compound; space group; case; method; result
Pt4InB; #15; -; r2SCAN meta-GGA; "energy above hull 78 meV/atom; cohesive energy 5.56 eV/atom; states at Fermi level 0.34 per eV per atom; unenhanced Sommerfeld coefficient 4.86 mJ/(mol K²); density 16.6 g/cm³; formation energy with spin-orbit coupling -0.299 eV/atom"
YAu2ZnAl2; #164; -; r2SCAN meta-GGA; "energy above hull 76 meV/atom; cohesive energy 3.86 eV/atom; states at Fermi level 0.43 per eV per atom; unenhanced Sommerfeld coefficient 6.00 mJ/(mol K²); density 8.94 g/cm³; formation energy with spin-orbit coupling -0.623 eV/atom"
KPbBi; Imm2; -; r²SCAN+rVV10; "energy above hull 8 meV/atom; cohesive energy 2.55 eV/atom; states at Fermi level 0.19 per eV per atom; unenhanced Sommerfeld coefficient 1.32 mJ/(mol K²); density 7.08 g/cm³; formation energy with spin-orbit coupling -0.366 eV/atom"
Sr2Mg12Au7; P-6; -; r2SCAN meta-GGA; "energy above hull 0.0 meV/atom; cohesive energy 2.86 eV/atom; states at Fermi level 0.43 per eV per atom; unenhanced Sommerfeld coefficient 21.4 mJ/(mol K²); density 6.76 g/cm³; formation energy with spin-orbit coupling -0.584 eV/atom"
Nb3Ir; Pm-3n; -; DFT (PBEsol); "mean linear thermal expansion coefficient at 300 K 5.408 10⁻⁶/K; mean Grüneisen parameter at 300 K 1.632; heat capacity at constant pressure at 300 K 97.00 J/(mol K); entropy at 298.15 K 132.52 J/(mol K)"
HfTa5Mn6; #65; -; PBEsol+DMFT; electronic heat capacity coefficient γ 21.97 mJ/(mol K²)
LaAu; Pnma; -; r2SCAN meta-GGA; "energy above hull 0.0 meV/atom; cohesive energy 4.57 eV/atom; states at Fermi level 0.72 per eV per atom; unenhanced Sommerfeld coefficient 3.40 mJ/(mol K²); density 10.1 g/cm³; formation energy with spin-orbit coupling -0.923 eV/atom"
Mo5Cr4; #139; -; r2SCAN meta-GGA; "energy above hull 131 meV/atom; cohesive energy 4.55 eV/atom; states at Fermi level 0.32 per eV per atom; unenhanced Sommerfeld coefficient 6.75 mJ/(mol K²); density 8.76 g/cm³"
Ti4O5; #87; -; r²SCAN+U; "isochoric heat capacity (50 K) 10.8 J/(mol K); isochoric heat capacity (100 K) 53.1 J/(mol K); isochoric heat capacity (200 K) 132.3 J/(mol K); isochoric heat capacity (298 K) 172.8 J/(mol K); isochoric heat capacity (600 K) 209.7 J/(mol K); isochoric heat capacity (1000 K) 218.7 J/(mol K)"
TlCoUS3; #63; -; r2SCAN meta-GGA; "energy above hull 0.0 meV/atom; cohesive energy 4.67 eV/atom; states at Fermi level 0.26 per eV per atom; unenhanced Sommerfeld coefficient 3.72 mJ/(mol K²); density 6.90 g/cm³; formation energy with spin-orbit coupling -1.136 eV/atom"
Ca6Pd2In; Immm; -; r2SCAN meta-GGA; "energy above hull 33 meV/atom; cohesive energy 3.07 eV/atom; states at Fermi level 0.59 per eV per atom; unenhanced Sommerfeld coefficient 12.60 mJ/(mol K²); density 3.56 g/cm³"
Ti6Ge5; #72; -; r2SCAN meta-GGA; "energy above hull 15 meV/atom; cohesive energy 5.03 eV/atom; states at Fermi level 0.85 per eV per atom; unenhanced Sommerfeld coefficient 22.1 mJ/(mol K²); density 6.19 g/cm³"
fluorite-type RaF2; -; -; r2SCAN meta-GGA; "isochoric heat capacity (50 K) 22.8 J/(mol K); isochoric heat capacity (100 K) 47.7 J/(mol K); isochoric heat capacity (200 K) 65.7 J/(mol K); isochoric heat capacity (298 K) 70.5 J/(mol K); isochoric heat capacity (600 K) 73.8 J/(mol K); isochoric heat capacity (1000 K) 74.4 J/(mol K)"
Nb2Pd8Pt; #12; -; r2SCAN meta-GGA; "energy above hull 16 meV/atom; cohesive energy 5.07 eV/atom; states at Fermi level 0.64 per eV per atom; unenhanced Sommerfeld coefficient 16.5 mJ/(mol K²); density 12.19 g/cm³; formation energy with spin-orbit coupling -0.397 eV/atom"
Ir3Co; #139; [001] axis strained uniaxially by +2%; PBEsol+DMFT; electronic heat capacity coefficient γ 15.508 mJ/(mol K²)
TaNiTe2; #53; -; r²SCAN+rVV10; "energy above hull 0.0 meV/atom; cohesive energy 4.98 eV/atom; states at Fermi level 0.41 per eV per atom; unenhanced Sommerfeld coefficient 3.92 mJ/(mol K²); density 9.07 g/cm³; formation energy with spin-orbit coupling -0.413 eV/atom"